{"compound": "monoclinic Ba2Hf3O8", "space_group": "C2/m", "system": "F_O center, Wyckoff position 8j (0.09, 0.22, 0.89), chemical potential limit giving the lowest defect formation energy", "method": "r²SCAN with HSE06 band edges", "E_f(q = +1, EF = E_VBM) [eV]": -4.13, "E_f(q = 0, EF = E_VBM) [eV]": 0.80, "E_f(q = -1, EF = E_VBM) [eV]": 6.54}
{"compound": "4H-gallium selenide", "system": "Cl_Se center, Wyckoff position 2a at (0, 0, 0.36), chemical potentials most favourable to the defect", "method": "r²SCAN+rVV10 with HSE06 band edges", "E_f(q = +1, EF = E_VBM) [eV]": 0.26, "E_f(q = 0, EF = E_VBM) [eV]": 1.40, "E_f(q = -1, EF = E_VBM) [eV]": 2.63}